DFT results

Within DFT-PBEsol, Mg4Sc4CoNi (Cmmm) is found to have a cell volume V (Z = 2) of 391.9 Å³ and a volume per atom of 19.59 Å³.
ZrPt2Se4Te2 (Cm) was studied in r2SCAN+D3(BJ), where its cell volume V (Z = 2) equals 438.7 Å³.
Within r2SCAN+rVV10, LiFe2VS4 (P-42m) is found to have a cell volume V of 155.3 Å³, a number of atoms in the cell of 8 and a volume per atom of 19.41 Å³.
Within DFT (r2SCAN), Mg3Pd3Zn2 (R3m) is found to have a cell volume V (hexagonal axes) of 371.3 Å³ and a number of atoms in the cell of 24.